Computed values

Q: What does r2SCAN+rVV10 shifted to the HSE06 gap give for CH4N8O4 [Pc, monoclinic]?
A: The refractive index nb at 589 nm is 1.73, the refractive index for 589 nm light polarised at an angle of 14° to the a-axis is 1.75 and the index of refraction at 589 nm for light polarized 15° from the c-axis is 1.89.

Q: What does r2SCAN+rVV10 shifted to the HSE06 gap give for LiTlHgTe2 [C2/m, monoclinic]?
A: The refractive index at 589 nm nearly normal to the bc plane is 3.46, the index of refraction at 589 nm for light polarized 4° from the c-axis is 3.96 and the refractive index nb at 589 nm is 4.50.

Q: What does r2SCAN+rVV10 shifted to the HSE06 gap give for NaTlBeCl4 [P21/m]?
A: The refractive index for 589 nm light polarised at an angle of 8° to the a-axis is 1.81, the refractive index nb at 589 nm is 1.83 and the refractive index approximately perpendicular to (001) at a wavelength of 589 nm is 1.86.

Task: estimate the r2SCAN+rVV10 shifted to the HSE06 gap result for Rb2NdBiS4 [P2/m, monoclinic].
Answer: refractive index approximately perpendicular to (001) at a wavelength of 589 nm 2.44, refractive index for 589 nm light polarised at an angle of 3° to the a-axis 2.68 and refractive index nb at 589 nm 2.71

Task: estimate the r2SCAN+rVV10 shifted to the HSE06 gap result for GdTeAt [Pmmn].
Answer: na(589 nm) 2.95, refractive index nb at 589 nm 3.14 and n (E ∥ c, λ = 589 nm) 2.74

Task: estimate the r2SCAN+rVV10 shifted to the HSE06 gap result for RbCaLaBr6 [P-31c, trigonal].
Answer: ordinary index no at 589 nm (E ⊥ c) 1.73 and n (E ∥ c, λ = 589 nm) 1.71

Task: estimate the r2SCAN shifted to the HSE06 gap + SOC result for RbNaPb2As2 [P3m1].
Answer: ordinary index no at 589 nm (E ⊥ c) 4.22 and n (E ∥ c, λ = 589 nm) 3.07

Q: What does r2SCAN+rVV10 shifted to the HSE06 gap give for C15H13ClN2S [P-1, triclinic]?
A: The index of refraction at 589 nm for light polarized 3° from the c-axis is 1.60, the refractive index at 589 nm in a direction 33° from the b axis is 1.95 and the refractive index for 589 nm light polarised at an angle of 33° to the a-axis is 2.23.

Task: estimate the r2SCAN+rVV10 shifted to the HSE06 gap result for K3Ho2TmSe6 [C2/m, monoclinic].
Answer: RI (λ = 589 nm, ⊥ ab plane) 2.30, na(589 nm) 2.46 and refractive index nb at 589 nm 2.46

Q: What does r2SCAN shifted to the HSE06 gap give for CuCmS2 [P21/c]?
A: The na(589 nm) is 3.13, the refractive index nb at 589 nm is 3.29 and the RI (λ = 589 nm, ⊥ ab plane) is 3.32.

Q: What does r2SCAN shifted to the HSE06 gap give for Na2UO2Se2 [C2/m]?
A: The refractive index for 589 nm light polarised at an angle of 21° to the a-axis is 2.25, the index of refraction at 589 nm for light polarized 12° from the c-axis is 3.44 and the refractive index nb at 589 nm is 4.26.

Task: estimate the r2SCAN shifted to the HSE06 gap result for FrLiPbO3 [P2_1/m, monoclinic].
Answer: refractive index for 589 nm light polarised at an angle of 21° to the a-axis 2.01, refractive index nb at 589 nm 2.12 and index of refraction at 589 nm for light polarized 45° from the c-axis 2.13

Q: What does r2SCAN+rVV10 shifted to the HSE06 gap give for C10H11F4N3O6 [C2, monoclinic]?
A: The refractive index at 589 nm nearly normal to the bc plane is 1.59, the refractive index nb at 589 nm is 1.60 and the index of refraction at 589 nm for light polarized 9° from the c-axis is 1.67.

Q: What does r2SCAN+rVV10 shifted to the HSE06 gap give for Cs2BaPbSb2 [Pmc2_1, orthorhombic]?
A: The na(589 nm) is 3.96, the refractive index nb at 589 nm is 3.94 and the n (E ∥ c, λ = 589 nm) is 3.66.

Q: What does r2SCAN+rVV10 shifted to the HSE06 gap give for GdIrI6 [C2, monoclinic]?
A: The refractive index approximately perpendicular to (001) at a wavelength of 589 nm is 2.46, the refractive index for 589 nm light polarised at an angle of 6° to the a-axis is 2.56 and the refractive index nb at 589 nm is 2.57.

Task: estimate the r2SCAN+rVV10 shifted to the HSE06 gap result for C4H6N4O [P2_1/c, monoclinic].
Answer: refractive index for 589 nm light polarised at an angle of 12° to the a-axis 1.68, refractive index nb at 589 nm 1.75 and index of refraction at 589 nm for light polarized 19° from the c-axis 1.90

Task: estimate the r2SCAN+rVV10 shifted to the HSE06 gap result for Cs6Po2O [P-3m1, trigonal].
Answer: ordinary index no at 589 nm (E ⊥ c) 2.31 and n (E ∥ c, λ = 589 nm) 2.37

Q: What does r2SCAN+U+rVV10 shifted to the HSE06 gap give for β-K2SO4-type Rb2CoCl4?
A: The na(589 nm) is 1.67, the refractive index nb at 589 nm is 1.65 and the n (E ∥ c, λ = 589 nm) is 1.65.

Q: What does r2SCAN shifted to the HSE06 gap give for DySnF7 [P2_1, monoclinic]?
A: The refractive index for 589 nm light polarised at an angle of 18° to the a-axis is 1.45, the refractive index nb at 589 nm is 1.46 and the index of refraction at 589 nm for light polarized 30° from the c-axis is 1.47.

Task: estimate the r2SCAN shifted to the HSE06 gap result for KLi2VO4 [I-42m, tetragonal].
Answer: ordinary index no at 589 nm (E ⊥ c) 1.84 and n (E ∥ c, λ = 589 nm) 1.88

Q: What does r2SCAN+rVV10 shifted to the HSE06 gap give for K2CaCeSe4 [P2/m, monoclinic]?
A: The index of refraction at 589 nm for light polarized 34° from the c-axis is 2.34, the refractive index nb at 589 nm is 2.78 and the refractive index for 589 nm light polarised at an angle of 16° to the a-axis is 2.80.

Q: What does r2SCAN+rVV10 shifted to the HSE06 gap give for CdGa2Cl8 [C2/m, monoclinic]?
A: The refractive index nb at 589 nm is 1.74, the index of refraction at 589 nm for light polarized 31° from the c-axis is 1.78 and the refractive index for 589 nm light polarised at an angle of 26° to the a-axis is 1.80.

Q: What does r2SCAN shifted to the HSE06 gap + SOC give for BiGaAl2O6 [C2/c, monoclinic]?
A: The refractive index for 589 nm light polarised at an angle of 10° to the a-axis is 1.99, the refractive index nb at 589 nm is 2.05 and the index of refraction at 589 nm for light polarized 16° from the c-axis is 2.09.

Task: estimate the r2SCAN+rVV10 shifted to the HSE06 gap result for CsIn2Sn2Cl7 [Imm2, orthorhombic].
Answer: na(589 nm) 2.48, refractive index nb at 589 nm 2.44 and n (E ∥ c, λ = 589 nm) 2.42